DFT results

r2SCAN predicts that Zr3Ni in Pnma has a plasma energy ħω_p of 1.43 eV, an RMS Fermi velocity of 1.56 ×10⁵ m/s, a ρ0λ product of 40.9 ×10⁻¹⁶ Ω m², a smallest principal plasma frequency of 1.20 eV, a largest principal plasma frequency of 1.67 eV and a resistivity scaling figure of merit ρλ for the best axis of 31.6 ×10⁻¹⁶ Ω m².

r2SCAN gives LaScMnGe2 in I-4m2 a plasma energy ħω_p of 1.13 eV, an RMS Fermi velocity of 2.97 ×10⁵ m/s, a ρ0λ product of 122 ×10⁻¹⁶ Ω m², a smallest principal plasma frequency of 0.86 eV, a largest principal plasma frequency of 1.25 eV and a resistivity scaling figure of merit ρλ for the best axis of 103 ×10⁻¹⁶ Ω m².

r2SCAN predicts that ScFe2B2C in I4/mmm has a plasma energy ħω_p of 3.45 eV, an RMS Fermi velocity of 4.05 ×10⁵ m/s, a ρ0λ product of 17.8 ×10⁻¹⁶ Ω m², a smallest principal plasma frequency of 2.25 eV, a largest principal plasma frequency of 3.91 eV and a resistivity scaling figure of merit ρλ for the best axis of 14.0 ×10⁻¹⁶ Ω m².

r2SCAN predicts that Cu8GaGe2 in Immm has a plasma energy ħω_p of 6.05 eV, an RMS Fermi velocity of 8.20 ×10⁵ m/s, a ρ0λ product of 11.8 ×10⁻¹⁶ Ω m², a smallest principal plasma frequency of 5.48 eV, a largest principal plasma frequency of 6.79 eV and a resistivity scaling figure of merit ρλ for the best axis of 9.48 ×10⁻¹⁶ Ω m².